Formula & Space group & Theory & (1/ρ)(dρ/dT) at room temperature [% per K] & ρ(77 K) [uOhm cm] & Electrical resistivity ρ at room temperature of a 8 nm wire oriented along the most favourable of the three axes [uOhm cm] & Current-weighted carrier mean free path ℓ (300 K) [nm] & Drude relaxation time at room temperature [fs] & Wiedemann–Franz estimate of κ$_{e}$ at room temperature [W/(m K)] \\
\hline
Nb$_{4}$CoSi & #124 & DFT (r2SCAN) & 0.37 & 14 & 92 & 1.8 & 6.3 & 7.1 \\
Ta$_{2}$Co & #140 & PBEsol with spin–orbit coupling & 0.36 & 8.4 & 64 & 3.0 & 8.4 & 14 \\
C14 CeOs$_{2}$ & - & PBEsol with spin–orbit coupling & 0.34 & 22 & 77 & 1.6 & 6.7 & 6.9 \\
cubic Laves phase TaCr$_{2}$ & - & PBEsol with spin–orbit coupling & 0.38 & 5.9 & 66 & 2.5 & 6.9 & 14 \\